## SrMo<sub>2</sub>(PO<sub>4</sub>)<sub>3</sub> in P-1
r2SCAN+U shifted to the HSE06 gap results
refractive index n (λ → ∞): 1.81
optical permittivity ε<sub>opt</sub>: 3.29
589 nm refractive index: 1.81
optical birefringence (λ → ∞): 0.104
589 nm birefringence: 0.124
threshold energy for direct absorption of 1 per micrometer: 1.55 eV

## KHS<sub>2</sub>O<sub>7</sub> in P2<sub>1</sub>/c
r²SCAN results
optical permittivity ε<sub>opt</sub>: 2.22
ionic part of the relative permittivity: 2.82
refraction index: 1.49
linear birefringence: 0.050
below-gap reflectance: 0.039
α<sub>e</sub>: 10.4 Å³ per formula unit